Simulation summary

formula, symmetry, theory, μp at 600 K from AMSET [cm²/Vs], AMSET power factor S²σ at optimal hole doping at 600 K [μW/(cm K²)], Seebeck coefficient calculated with AMSET at 600 K and a hole concentration of 10¹⁹ cm⁻³ [μV K⁻¹], maximum p-type thermoelectric figure of merit at 600 K (assumed κL), second-best-axis μp at 600 K computed with AMSET [cm²/Vs], inverse hole lifetime due to polar phonons in the impurity-free crystal at 600 K [per ps]
Mg3Hg2Se5, I-4m2, "AMSET without the carriers' screening of phonons (r2SCAN's bands fitted to HSE06's, with spin-orbit coupling)", 4, 6.4, 452, 0.29, 6, 359.1
GaAl4Sb5, Imm2, "AMSET without the carriers' screening of phonons (r2SCAN's bands fitted to HSE06's, with spin-orbit coupling)", 213, 34.4, 331, 1.18, 209, 17.9